Computed values

| crystal | space group | theory | remark | result |
|---|---|---|---|---|
| cubic ScAu2Ga | Fm-3m, cubic | BEEF-vdW | - | unit cell volume (16 atoms) 297.1 Å³ |
| RhPt2Cu | Cmmm | r2SCAN | - | unit cell volume 112.3 Å³; number of formula units Z 2; volume per atom 14.04 Å³ |
| orthorhombic Hg4MnSe2Te3 | Imm2, orthorhombic | HSE06 | not the ground state | unit cell volume 647.6 Å³; number of formula units Z 2 |
| Ba2MnFeO6 | P4/mmm | PET-OMat-S (machine-learned potential) | - | unit cell volume (Z = 1) 130.3 Å³ |
| Ta5Nb3C2N2 | Pm | r2SCAN | - | unit cell volume 164.4 Å³; number of formula units Z 1; volume per atom 13.70 Å³ |
| Pt2Ni2SiGe3 | Pm | PBE | - | unit cell volume 120.4 Å³; number of atoms in the cell 8 |
| monoclinic Fe3PdNi6 | P21/m, monoclinic | PET-OMat-S (machine-learned potential) | - | unit cell volume (20 atoms) 231.6 Å³ |
| BiO(IO3) | P21/c | r²SCAN+D4 | - | unit cell volume (Z = 4) 357.8 Å³ |
| monoclinic Ca2PtSi | P21/m, monoclinic | r2SCAN | - | unit cell volume (Z = 2) 195.9 Å³ |
| monoclinic ZnN6 | P21/c, monoclinic | PET-OMat-S+D3(BJ) (machine-learned potential) | - | unit cell volume 395.4 Å³; number of atoms in the cell 28 |
| CuAu-ordered InGaSb2 | - | r2SCAN | - | unit cell volume (4 atoms) 128.0 Å³; volume per atom 31.99 Å³ |
| TiV3 | Fm-3m | r2SCAN | - | unit cell volume (16 atoms) 238.2 Å³ |
| NbFeSn | F-43m | r2SCAN | - | unit cell volume (Z = 4) 219.7 Å³; volume per atom 18.31 Å³ |
| tetragonal Ni5Ir | P4/mmm, tetragonal | PBEsol | - | unit cell volume (Z = 1) 66.80 Å³ |
| monoclinic La3Os2O10 | C2/m, monoclinic | r2SCAN | - | unit cell volume (30 atoms) 395.4 Å³ |
| tetragonal Mg3Co4ZnSnGe3 | P4/nmm, tetragonal | r2SCAN | - | unit cell volume 371.5 Å³; number of atoms in the cell 24 |
| La8NTe3S3 | R-3m | r²SCAN+rVV10 | - | unit cell volume (hexagonal axes, Z = 3) 1357 Å³ |
| biphenyl (C12H10) | - | HSE06+D3 | - | unit cell volume 399.5 Å³; number of atoms in the cell 44 |
| tetragonal YLuAl2O6 | I-42m, tetragonal | rVV10+U | - | unit cell volume (Z = 2) 205.5 Å³ |
| monoclinic Ca2Pd2GaSn3 | Cm, monoclinic | PBEsol | - | unit cell volume (Z = 2) 344.2 Å³; volume per atom 21.51 Å³ |
| trigonal Pb2SnI6 | P3m1, trigonal | rev-vdW-DF2 | - | unit cell volume (Z = 1) 377.1 Å³ |
| monoclinic Ba2BiSb2 | C2/m, monoclinic | r²SCAN+rVV10 | - | unit cell volume 742.0 Å³; number of atoms in the cell 20 |
| rhombohedral Ni3Ga2Se2 | R-3m, rhombohedral | PBEsol | - | unit cell volume (hexagonal axes, 21 atoms) 309.6 Å³ |
| CaSn3Te4 | Pm-3m | optB86b-vdW | - | unit cell volume 256.2 Å³; number of atoms in the cell 8; volume per atom 32.02 Å³ |
| tetragonal Pt2CuZn | P4/mmm, tetragonal | HSE06 | - | unit cell volume 55.76 Å³; number of atoms in the cell 4 |
| rhombohedral NaBe4As3 | R-3m, rhombohedral | SCAN+rVV10 | - | unit cell volume (hexagonal axes, Z = 3) 378.8 Å³ |
| tetragonal Si5O4Se6 | P42/m, tetragonal | r2SCAN | - | unit cell volume (Z = 2) 1496 Å³ |
| Gd6CoTe2 | P-62m | r2SCAN | - | unit cell volume 247.2 Å³; number of formula units Z 1; volume per atom 27.47 Å³ |
| rock-salt RbF | Fm-3m | vdW-DF3-opt2 | - | unit cell volume 176.9 Å³; number of formula units Z 4 |
| cubic MnAl3Ge | F-43m, cubic | r2SCAN | - | unit cell volume 1246 Å³; number of atoms in the cell 80 |
| LiNiTe2 | R-3m | r2SCAN | - | unit cell volume (hexagonal axes) 258.7 Å³; number of formula units Z 3 |
| rhombohedral Sc3Y2Al2N7 | R-3m, rhombohedral | HSE06 | - | unit cell volume (hexagonal axes, 42 atoms) 474.9 Å³ |